[r2SCAN] non-crystalline Nb7Ge3 (remark: a learned potential made the glass; not converged): thermopower at 300 K = 0.7 μV/K
[r2SCAN] non-crystalline NiWB (atomic ratio Ni:W:B = 50:17:33) (remark: a learned potential made the glass; not converged): thermopower at 300 K = 2.4 μV/K
[r2SCAN] W3SiN glass (remark: a learned potential made the glass; not converged): thermopower at 300 K = -1.0 μV/K